DFT results

Cu2O (Pn-3m), at 5 GPa | DFT (PBEsol) (remark: doubtful) | mean clamped-ion dielectric constant: 10.32 | direction-averaged n(0): 3.212 [experimental value: Cu2O (Pn-3m) at ambient pressure: electronic permittivity = 6.46; Cu2O (cuprite, Pn-3m) at ambient pressure: refractive index = 2.849 (red light)]
Ca4O3S (Pm-3m, #221) | DFT (PBE) | mean clamped-ion dielectric constant: 4.300 | direction-averaged n(0): 2.074 | birefringence (ne − no): 0.000
Al3BaH3Si3Sr2 (R3, #146) | DFT (PBEsol) (remark: doubtful) | mean clamped-ion dielectric constant: 14.50 | direction-averaged n(0): 3.808
In2O3 (C2/c, #15) | DFT (PBEsol) (remark: doubtful) | mean clamped-ion dielectric constant: 3.998 | direction-averaged n(0): 2.000 [experimental value: In2O3 (Ia-3): electronic permittivity = 4.08 (single crystal); In2O3 (cubic, Tl2O3 type, Ia-3): refractive index = 2.08 (at 589.3 nm)]
Ga2AlP2N (I-4m2) | DFT (PBEsol) (remark: doubtful) | mean clamped-ion dielectric constant: 10.59 | direction-averaged n(0): 3.255
ordered AlSb0.75As0.25 (P-43m, #215) | DFT-LDA (remark: doubtful) | mean clamped-ion dielectric constant: 11.64 | direction-averaged n(0): 3.412
ClRbSe3 (R3m, #160) | DFT (PBEsol) (remark: doubtful) | mean clamped-ion dielectric constant: 5.272 | direction-averaged n(0): 2.296
SrPbTi2O6 (Fm-3m) | DFT (PBE) | mean clamped-ion dielectric constant: 7.437 | direction-averaged n(0): 2.727 | birefringence (ne − no): 0.000 [experimental value: Pb0.5Sr0.5TiO3 (alloy): refractive index = 2.27 (film, at 532 nm)]
rutile O2Ti | DFT (PBE) | mean clamped-ion dielectric constant: 7.925 | direction-averaged n(0): 2.815 [experimental value: electronic permittivity = 7.37 (rutile, weighted mean over directions), refractive index = 2.903 (rutile, at 589 nm, higher of two principal indices)]
Ca4S3O (Pm-3m) | DFT (PBEsol) | mean clamped-ion dielectric constant: 5.051 | direction-averaged n(0): 2.248 | birefringence (ne − no): 0.000
CdSSe2Zn2 (I-4m2, #119) | DFT (PBEsol) (remark: doubtful) | mean clamped-ion dielectric constant: 7.232 | lattice thermal conductivity at 300 K, averaged over x, y and z: 6.324 W m-1 K-1 | in-plane (⊥ c) lattice thermal conductivity at 300 K: 6.968 W m-1 K-1 | Tr(κL)/3 at 300 K with zero isotopic mass variance: 6.473 W m-1 K-1 | direction-averaged n(0): 2.689
rock-salt CaS (Fm-3m), at 1 GPa | DFT (PBEsol) | mean clamped-ion dielectric constant: 5.252 | direction-averaged n(0): 2.292 | birefringence (ne − no): 0.000